r²SCAN run on monoclinic Al7Pd4Sr3 [C2/m] finished: optical absorption per unit volume of a small spherical particle in water between 400 and 700 nm = 27 μm²/μm³, optical absorption per unit volume of a small spherical particle in water between 700 and 1350 nm = 6.0 μm²/μm³